hybrid DFT (HSE06) predicts that pyrochlore Er₂Mn₂O₇ (remark: 4f levels left out) has a computed E_g^dir of 2.69 eV.

r2SCAN+rVV10 gives SeS₂ (#5) (remark: without LO-TO splitting) an ω_max(Γ) of 460 1/cm.

r2SCAN shifted to the HSE06 gap gives CsRh₅Se₈ (cesium rhodium selenide) (#12) a refractive index at 589 nm at 13° to the c axis of 3.80, a RI at 589 nm (along b) of 4.22 and a 589 nm refractive index along an indicatrix axis inclined at 28° to a of 5.07.

DFT (r2SCAN) gives the Hf-Ti-Sn compound HfTi₂Sn (#63) a computed band-gap energy of 0.0 eV.

DFT (r2SCAN) predicts that Ba2Zn(P3O9)2(O2)5 (C2/c) has a smallest oxygen–oxygen separation d_min of 1.20 Å, a minimum phosphorus–oxygen bond distance d_min of 1.47 Å, a minimum zinc–oxygen bond distance d_min of 1.79 Å and a minimum barium–oxygen bond distance d_min of 2.67 Å.

DFT (r2SCAN) predicts that Zr4ZnAl (I422) has a formation energy per atom of -0.3 eV atom⁻¹.

hybrid DFT (HSE06) gives the (100) surface of CdHg4S2Se3 (I-4m2) (8.5 Å film) a computed smallest direct gap of 1.452 eV.

hybrid DFT (HSE06) predicts that NiPdTe3 (Cmc21) has a computed band-gap energy of 0.0 eV.

DFT (r2SCAN) predicts that the Mg-Ni-Ga compound Mg₃Ni₄Ga (#139) has an ε_2^inter(3 eV) of 9.7 and an ε_2^inter(5 eV) of 6.1.

DFT (r2SCAN) predicts that Na₂PdSiP₂ (#72) has an avg. Bader vol. (Na) of 9.6 Å³, an avg. Bader vol. (Pd) of 19.5 Å³, an avg. Bader vol. (Si) of 9.3 Å³ and an avg. Bader vol. (P) of 30.2 Å³.

hybrid DFT (HSE06) predicts that Rb2PdCl4 (P4/mmm) has a computed band-gap energy of 3.2 eV.

r2SCAN + SOC predicts that valence-band holes in SrHfF₆ (strontium hafnium fluoride) (#14) (remark: The holes are so heavy that they may hop rather than move in bands, which the calculation assumes) has a S at carrier concentration 1e+18 cm⁻³ and T = 300 K of 823 μV/K, a S at carrier concentration 1e+19 cm⁻³ and T = 300 K of 625 μV/K, a S at carrier concentration 1e+20 cm⁻³ and T = 300 K of 426 μV/K and a S at carrier concentration 1e+21 cm⁻³ and T = 300 K of 227 μV/K.

DFT (r2SCAN) predicts that the Ca-Ga-Al compound CaGa₂Al₂ (#139) has a median phonon energy weighted by contribution to the resistivity at 77 K of 11 meV.

DFT (r2SCAN) gives Ti₄Ta₂Al₃C₃ (titanium tantalum aluminum carbide) (#15) a DOS at E_F with SOC of 0.35 per eV per atom and a cohesive energy per atom with spin-orbit coupling (SOC) of 6.36 eV atom⁻¹.

r2SCAN shifted to the HSE06 gap predicts that Ba₄NpHf₃O₁₂ (barium neptunium hafnium oxide) (#229) has a refractive index in the long-wavelength limit of 1.97, an optical dielectric constant of 3.87, a refractive index at a wavelength of 589 nm of 2.00, an Abbe number (ν_d) of 43, an E_onset (direct absorption, α = 1/μm) of 4.04 eV and a computed onset energy in excess of the band gap E_g of 0.42 eV.

r2SCAN with HSE06 band edges gives a Ti-on-Zn antisite in LiNbO3-type ZnTiO₃ (#161) (remark: further charges may be stable) an unpaired-spin count for q = +2 of 0.00 and an unpaired-spin count for q = +1 of 1.

r2SCAN+U+rVV10 and HSE06 predicts that NiMn₂O₈ (nickel manganese oxide) (#147) has an optical dielectric constant of 4.31, an ionic dielectric constant of 1.29, a refractive index (RI) of 2.08, a birefringence Δn of 0.116, a normal-incidence reflectivity from ε_∞ of 0.122 and an electronic polarizability of 17.9 Å³ per formula unit.

r2SCAN+rVV10 and r2SCAN gives CdZnSe₂ (cadmium zinc selenide) (#115) an electron Fröhlich coupling constant of 0.376, an electron-polaron binding energy E_b of 10 meV, an electron polaron effective mass of 0.12 mₑ, a hole Fröhlich coupling constant of 0.816, a hole polaron stabilization energy of 23 meV and a polaron mass for holes of 0.63 mₑ.

hybrid DFT (HSE06) gives CsTiCl₃ (cesium titanium chloride) (#12) a largest absolute integrated magnetization in any Ti atomic sphere of 1.60 μB.

r2SCAN+rVV10 gives Ba3Zn2O5 (P21/c) a volume per atom of 17 Å3/atom.

DFT (r2SCAN) predicts that K2Pt(NO2)4Br2 (P21/c) has a m* of holes at 9° from the a-axis of 2.3 mₑ, a m_h at 9° to the (001) plane normal of 3.5 mₑ and a m*_h,b of 4.2 mₑ.

DFT (r2SCAN) gives ZrNbNiP (zirconium niobium nickel phosphide) (#11) a second-order elastic constant C46 of -8.0 GPa.

PET-MAD-S 1.6 (machine-learned potential) predicts that the Sc-Ti-Ru-In compound ScTiRuIn (#99) has a G_H of 48.40 GPa, a VRH-averaged elastic modulus E of 122.8 GPa, a single-crystal elastic constant C11 of 205.0 GPa, a single-crystal elastic constant C12 of 27.91 GPa, a single-crystal elastic constant C13 of 68.26 GPa and a single-crystal elastic constant C33 of 93.40 GPa.

PBEsol+SOC gives the Ni-Mg compound Ni₈Mg (#139) a magnetization M of 0.4 μ_B/atom.

r2SCAN+U+rVV10 gives Fr₂MoOCl₅ (#107) an EFG tensor eigenvalue V_zz for Fr of 14.4 ×10²¹ V/m², an EFG asymmetry parameter η at the Fr site of 0.20, an EFG tensor eigenvalue V_zz for Mo of -1.46 ×10²¹ V/m², an EFG asymmetry parameter η at the Mo site of 0.00, a magnitude of the Mo quadrupole coupling constant of 0.776 MHz and a max. NQR freq. (Mo) of 0.233 MHz.

hybrid DFT (HSE06) predicts that a Si dopant on an Al site in amorphous Al–O (40 at.% Al and 60 at.% O) (mean over sites) (remark: this method failed its lab check; a learned potential made the glass) has an effective electron–electron correlation energy U (charge state 0) of -1.13 eV.

hybrid DFT (HSE06) gives AgHgSI (#51) an optical dielectric constant of 5.67, a refractive index (RI) of 2.38, a birefringence Δn of 0.141, a normal-incidence reflectivity from ε_∞ of 0.167 and an electronic polarizability of 16.7 Å³ per formula unit.

hybrid DFT (HSE06) predicts that CsPdO₆Br (#149) (+2.25% biaxial strain in the (11-20) plane) has a computed band-gap energy of 3.2 eV.

PBE0 predicts that Na2ZnGe2Se6 (I4/mcm) has a computed E_g^dir of 3.28 eV.

r2SCAN + SOC gives SnGeO₃ (#148) a r2SCAN band gap with spin-orbit coupling of 2.21 eV.

DFT (r2SCAN) predicts that the Rh-Pt compound Rh₅Pt (#38) has a Pt local moment of 0.22 μB.

r2SCAN+rVV10 predicts that rhombohedral RbNdSe₂(0001) with a hexagonal ZrNi₃(0001) overlayer has a smallest cross-interface atomic separation of 3.41 Å and an interface dipole potential of 2.51 eV.